HgCl2 (Pnnm) by r2SCAN => formation energy per atom -0.79 eV per atom; vs lab value: HgCl2 (orthorhombic, Pnma): formation enthalpy -224.3 kJ/mol
FeCaAs2O7 (P21/c) by r2SCAN+U => formation energy per atom -1.95 eV per atom
Ba2YCu4O8 (Cmmm) by PBE0 => formation energy per atom -1.72 eV per atom
UPdSe6 (P-1) by r2SCAN+rVV10 => formation energy per atom -0.59 eV per atom
HfPu3K4S8 (R-3m) by r2SCAN+rVV10 => formation energy per atom -1.90 eV per atom
ZnO2 (Pa-3) by r2SCANh => formation energy per atom -0.90 eV per atom; vs lab value: formation enthalpy -1.04 eV/atom
SnSi11 (Pmm2) by r2SCAN => formation energy per atom 0.05 eV per atom
Be3Ga2Hf3O12 (Ia-3d) by r2SCAN => formation energy per atom -3.07 eV per atom
MgTlBi (F-43m) by TM => formation energy per atom -0.06 eV per atom
LaKF4 (P4/mmm) by LDA => formation energy per atom -3.93 eV per atom
ZnZrO3 (Pnma) by optB88-vdW (remark: doubtful: it includes the strain energy of another functional's geometry) => formation energy per atom -2.96 eV per atom
ScTe3 (P21/m) by r2SCAN+rVV10 => formation energy per atom -0.80 eV per atom
Bi2Te2Se (R-3m) by HSE06+D3 => formation energy per atom -0.33 eV per atom; vs lab value: formation enthalpy -112 kJ/mol
Mn3O4 (I41/amd) by PBE+D3 (remark: D3 may have made this false) => formation energy per atom -1.66 eV per atom; vs lab value: formation enthalpy -1387 kJ/mol (hausmannite, 298 K)
InWN2 (P-6m2) by PBEsol => formation energy per atom -0.30 eV per atom
TlAg2CsSe2 (P-3m1) by PET-OMat-S (machine-learned potential) => formation energy per atom -0.48 eV per atom